Compound & Space group & System & Functional & Result \\
\hline
Nb$_2$Zn$_3$Ga & R$\bar{3}$m, rhombohedral & - & rVV10 & DOS near E$_F$ (about ±0.4 eV) 0.466 states/eV per atom \\
corundum-type Ti$_2$O$_3$ & R$\bar{3}$c, rhombohedral & hafnium substituting for titanium (HfTi), sublattice concentration 1/16 & GFN1-xTB (tight binding) & DOS near E$_F$ (about ±0.4 eV) 1.581 states/eV per atom \\
CaScS2 & R-3m & neutral N interstitial, 28-atom cell & DFT-LDA & DOS near E$_F$ (about ±0.4 eV) 0.338 states/eV per atom \\
VSnPtSe$_6$ & Cm, monoclinic & ferromagnetic configuration & r²SCAN+D3(BJ) & DOS near E$_F$ (about ±0.4 eV) 0.429 states/eV per atom; spin polarization near E$_F$ 44.97 %; maximum spin magnetic moment on a single atom 1.620 μ_B \\
Ca$_6$PdAu$_5$ & Cmmm, orthorhombic & - & HSE & DOS near E$_F$ (about ±0.4 eV) 0.489 states/eV per atom \\
Fe$_3$PtNi$_8$ & P2/m, monoclinic & neutral iron antisite on the nickel site (FeNi) (site 5 of 5), supercell of 24 atoms & r²SCAN & DOS near E$_F$ (about ±0.4 eV) 0.623 states/eV per atom; spin polarization near E$_F$ -56.34 %; total magnetic moment per cell 32.75 μ_B; maximum spin magnetic moment on a single atom 3.158 μ_B \\
La$_3$GeN & C2/m, monoclinic & - & GGA-PBEsol & DOS near E$_F$ (about ±0.4 eV) 0.685 states/eV per atom \\
Ag$_2$ZnAsS$_4$ & I$\bar{4}$, tetragonal & germanium substituting for arsenic (GeAs), sublattice concentration 1/4 & GGA-PBEsol & DOS near E$_F$ (about ±0.4 eV) 0.234 states/eV per atom \\
V2RuIrRh8 & C2/m & - & GGA-PBEsol & DOS near E$_F$ (about ±0.4 eV) 0.923 states/eV per atom \\
Ca6Zn5Sn & Immm & neutral C interstitial, 24-atom cell & DFT-LDA & DOS near E$_F$ (about ±0.4 eV) 0.525 states/eV per atom \\
Ba$_3$CaIr$_2$O$_9$ & P$\bar{3}$m1, trigonal & neutral nitrogen in an interstitial position (N$_{i}$), supercell of 30 atoms & DFT-LDA & DOS near E$_F$ (about ±0.4 eV) 0.563 states/eV per atom; spin polarization near E$_F$ -1.09 %; total magnetic moment per cell 0.697 μ_B; maximum spin magnetic moment on a single atom 0.520 μ_B \\
6H-BaFeO3 & P63/mmc & Mn substituting for Fe (site 2 of 2), 1 in 6 & optPBE-vdW & DOS near E$_F$ (about ±0.4 eV) 0.279 states/eV per atom; spin polarization near E$_F$ -27.12 %; total magnetic moment per cell 20.99 μ_B; maximum spin magnetic moment on a single atom 3.655 μ_B \\
TaNbMo14 & Cmmm & - & SG4 & DOS near E$_F$ (about ±0.4 eV) 0.576 states/eV per atom \\
Nb4GaC3 & P63/mmc & +1.6% biaxial strain in the (0001) plane & r²SCAN & DOS near E$_F$ (about ±0.4 eV) 0.309 states/eV per atom; energy relative to the unstrained structure 9.003 meV atom⁻¹; mean in-plane stress (negative in compression) 6.981 GPa \\
NbSi & P6$_3$/mmc, hexagonal & - & optB88-vdW & DOS near E$_F$ (about ±0.4 eV) 0.624 states/eV per atom \\
ordered Mo$_{0.5}$W$_{0.5}$Au$_5$ & C2/m, monoclinic & - & HISS & DOS near E$_F$ (about ±0.4 eV) 0.275 states/eV per atom; spin polarization near E$_F$ 6.48 %; maximum spin magnetic moment on a single atom 3.275 μ_B \\